r2SCAN gives NbPd2 [Immm] a cell volume V (6 atoms) of 93.48 Å³ and a volume per atom of 15.58 Å³.
r2SCAN gives HI$_{2}$Tl [I4/mcm] a cell volume V (Z = 4) of 541.4 Å³.
HSE06 predicts that AgAlTe$_{2}$ [P$\bar{4}$m2] has a cell volume V of 123.0 Å³ and a number of formula units Z of 1.
HSE06 gives Zn5STe4 [I-4] a cell volume V of 539.3 Å³ and a number of formula units Z of 2.
PBE predicts that AgCl$_{2}$Cu [P4/mmm] has a cell volume V (4 atoms) of 79.98 Å³.
r2SCAN predicts that GaLaNSi [P4/nmm] has a cell volume V of 142.9 Å³ and a number of atoms in the cell of 8.
SevenNet-0 (machine-learned potential) gives Ge$_{2}$O$_{6}$TiZr [I4mm] a cell volume V of 271.4 Å³ and a number of formula units Z of 2.
r2SCAN gives AgTi$_{3}$ [Pm$\bar{3}$m] a cell volume V of 67.84 Å³ and a number of atoms in the cell of 4.
r2SCAN gives c-BN a cell volume V of 47.18 Å³ and a number of formula units Z of 4.
r²SCAN+D4 gives I$_{2}$La$_{2}$O$_{8}$ [Pca2$_{1}$] a cell volume V (48 atoms) of 743.0 Å³.
r2SCAN gives B2 AlIr a cell volume V of 26.80 Å³, a number of formula units Z of 1 and a volume per atom of 13.40 Å³.
r2SCAN predicts that BaSe$_{6}$SnY$_{2}$ [P$\bar{6}$2m] has a cell volume V (10 atoms) of 334.4 Å³ and a volume per atom of 33.44 Å³.